Calculated properties

YMg₉Pd₂ (space group I4₁/amd) | r2SCAN | volume of the unit cell: 1012 Å³ | number of atoms in the cell: 48